DFT results

According to r2SCAN meta-GGA, V2Cr2Si [R-3m] has a largest local moment of 1.83 μ_B, a magnetisation μ0M of 0.00 T, an abs((N_↑ − N_↓)/(N_↑ + N_↓)) at EF of 0.00 % and a lowest energy among non-FM spin configurations, referenced to FM of -67.3 meV per magnetic atom.
According to r2SCAN+rVV10, Cu3VS3 [P-1] has a largest local moment of 1.69 μ_B and a magnetisation μ0M of 0.00 T.